Simulation summary

| crystal | space group | theory | result |
|---|---|---|---|
| Mo2 Ti1 V6 | #12 | DFT (r2SCAN) | nearest neighbours (V–Mo) 2.57 Å; nearest neighbours (V–V) 2.60 Å; nearest neighbours (Ti–Mo) 2.70 Å |
| Mo1 N6 Zr5 | #12 | DFT (r2SCAN) | density 7.51 g/cm³; energy above competing phases 65 meV/atom; cohesive energy 6.90 eV/atom; states at Fermi level 0.40 per eV per atom |